V3Sb4 (C2/m); r²SCAN; elastic constant C44 54.1 GPa; elastic constant C55 49.4 GPa; elastic constant C66 61.4 GPa; elastic constant C15 -24.4 GPa; elastic constant C25 5.3 GPa; elastic constant C35 -15.5 GPa
Ta4SnB3 (P63/mmc); r²SCAN; elastic constant C11 362 GPa; elastic constant C12 105 GPa; elastic constant C13 153 GPa; elastic constant C33 353 GPa; elastic constant C44 152 GPa
α-Ga4GeO8 (C2/m); r²SCAN; elastic constant C44 77.5 GPa; elastic constant C55 70.1 GPa; elastic constant C66 98.7 GPa; elastic constant C15 -27.3 GPa; elastic constant C25 -12.8 GPa; elastic constant C35 -16.0 GPa
orthorhombic RuZr₂Sc (Immm); r²SCAN; elastic constant C44 58.9 GPa; elastic constant C55 78.7 GPa; elastic constant C66 45.0 GPa
ScAu6In (C2/m); r²SCAN; elastic constant C44 37.5 GPa; elastic constant C55 22.7 GPa; elastic constant C66 37.3 GPa; elastic constant C15 -12.3 GPa; elastic constant C25 -3.2 GPa; elastic constant C35 6.1 GPa
orthorhombic IrRhZr₂ (Cmcm); r²SCAN; elastic constant C44 95.5 GPa; elastic constant C55 77.4 GPa; elastic constant C66 53.2 GPa
monoclinic SnBa₄I₄ (C2/m); r2SCAN+rVV10; elastic constant C44 6.2 GPa; elastic constant C55 5.2 GPa; elastic constant C66 13.3 GPa; elastic constant C15 -2.6 GPa; elastic constant C25 -2.0 GPa; elastic constant C35 11.0 GPa
tetragonal Al₅CoLa (P4/mmm); r²SCAN; elastic constant C11 187 GPa; elastic constant C12 41.2 GPa; elastic constant C13 36.0 GPa; elastic constant C33 195 GPa; elastic constant C44 61.6 GPa; elastic constant C66 67.7 GPa